DFT (r2SCAN) predicts that La₃Rh₇As₄ [C2/m, monoclinic] has an energy above hull of 54 meV/atom, a cohesive energy of 5.32 eV/atom, a states at Fermi level of 0.64 per eV per atom, an unenhanced Sommerfeld coefficient of 21.0 mJ/(mol K²) and a density of 9.42 g/cm³.
DFT (r2SCAN) gives Na₁₄LiBa₁₄N₆ [Fm3̄m, cubic] an energy above hull of 0.0 meV/atom, a cohesive energy of 2.45 eV/atom, a states at Fermi level of 0.53 per eV per atom, an unenhanced Sommerfeld coefficient of 43.4 mJ/(mol K²) and a density of 2.70 g/cm³.
DFT (r2SCAN) predicts that Ba₂Zn₂F₉ [Pnma, orthorhombic] has an energy above hull of 0.0 meV/atom, a cohesive energy of 4.32 eV/atom, a states at Fermi level of 0.28 per eV per atom, an unenhanced Sommerfeld coefficient of 8.6 mJ/(mol K²) and a density of 5.20 g/cm³.
DFT (r2SCAN) predicts that Sc2Fe6Ge3 [P-62m] has an energy above hull of 120 meV/atom, a cohesive energy of 4.58 eV/atom, a states at Fermi level of 0.58 per eV per atom, an unenhanced Sommerfeld coefficient of 15.0 mJ/(mol K²) and a density of 6.49 g/cm³.
DFT (r2SCAN) gives Zr₅Zn₃ [P4/mmm, tetragonal] an energy above hull of 13 meV/atom, a cohesive energy of 4.34 eV/atom, a states at Fermi level of 0.78 per eV per atom, an unenhanced Sommerfeld coefficient of 14.72 mJ/(mol K²) and a density of 6.81 g/cm³.
DFT (r2SCAN) predicts that MnPtCuGa [F-43m] has an energy above hull of 86 meV/atom, a cohesive energy of 4.32 eV/atom, a states at Fermi level of 0.32 per eV per atom, an unenhanced Sommerfeld coefficient of 3.00 mJ/(mol K²), a density of 11.54 g/cm³ and a formation energy with spin-orbit coupling of -0.396 eV/atom.
DFT (r2SCAN) gives Y₈CoAu₂ [C2/m, monoclinic] an energy above hull of 41 meV/atom, a cohesive energy of 4.42 eV/atom, a states at Fermi level of 0.68 per eV per atom, an unenhanced Sommerfeld coefficient of 17.5 mJ/(mol K²), a density of 6.58 g/cm³ and a formation energy with spin-orbit coupling of -0.386 eV/atom.
DFT (r2SCAN) predicts that CaAu₂Zn₂Ga [P3̄m1, trigonal] has an energy above hull of 89 meV/atom, a cohesive energy of 2.87 eV/atom, a states at Fermi level of 0.32 per eV per atom, an unenhanced Sommerfeld coefficient of 4.56 mJ/(mol K²), a density of 9.21 g/cm³ and a formation energy with spin-orbit coupling of -0.432 eV/atom.
DFT (r2SCAN) predicts that Cr5C2 [C2/c] has an energy above hull of 90 meV/atom, a cohesive energy of 4.58 eV/atom, a states at Fermi level of 0.64 per eV per atom, an unenhanced Sommerfeld coefficient of 10.50 mJ/(mol K²) and a density of 6.96 g/cm³.
DFT (r2SCAN) predicts that Ba₂Sr₉Ca [P4/mmm, tetragonal] has an energy above hull of 23 meV/atom, a cohesive energy of 1.85 eV/atom, a states at Fermi level of 0.84 per eV per atom, an unenhanced Sommerfeld coefficient of 23.9 mJ/(mol K²) and a density of 2.64 g/cm³.
DFT (r2SCAN) predicts that Hf₂AlN MAX phase has an energy above hull of 34 meV/atom, a cohesive energy of 6.45 eV/atom, a states at Fermi level of 0.32 per eV per atom, an unenhanced Sommerfeld coefficient of 3.00 mJ/(mol K²), a density of 10.57 g/cm³ and a formation energy with spin-orbit coupling of -1.172 eV/atom.
DFT (r2SCAN) predicts that La₂Ir₂Ga₃ [C2/m, monoclinic] has an energy above hull of 50 meV/atom, a cohesive energy of 5.17 eV/atom, a states at Fermi level of 0.55 per eV per atom, an unenhanced Sommerfeld coefficient of 9.03 mJ/(mol K²), a density of 10 g/cm³ and a formation energy with spin-orbit coupling of -0.785 eV/atom.
DFT (r2SCAN) gives Fe₅Ir₄ [I4/mmm, tetragonal] an energy above hull of 138 meV/atom, a cohesive energy of 5.81 eV/atom, a states at Fermi level of 0.76 per eV per atom, an unenhanced Sommerfeld coefficient of 16.11 mJ/(mol K²), a density of 14.65 g/cm³ and a formation energy with spin-orbit coupling of -0.060 eV/atom.
DFT (r2SCAN) gives AgGa₈Al₅ [I4̄, tetragonal] an energy above hull of 121 meV/atom, a cohesive energy of 3.00 eV/atom, a states at Fermi level of 0.37 per eV per atom, an unenhanced Sommerfeld coefficient of 12.2 mJ/(mol K²) and a density of 5.19 g/cm³.
DFT (r2SCAN) gives Mg₃Rh₂In [Cmmm, orthorhombic] an energy above hull of 86 meV/atom, a cohesive energy of 3.45 eV/atom, a states at Fermi level of 0.40 per eV per atom, an unenhanced Sommerfeld coefficient of 5.64 mJ/(mol K²) and a density of 6.42 g/cm³.
DFT (r2SCAN) predicts that ScZr₃Ru₄ [Pmmm, orthorhombic] has an energy above hull of 1 meV/atom, a cohesive energy of 6.52 eV/atom, a states at Fermi level of 0.25 per eV per atom, an unenhanced Sommerfeld coefficient of 4.72 mJ/(mol K²) and a density of 8.78 g/cm³.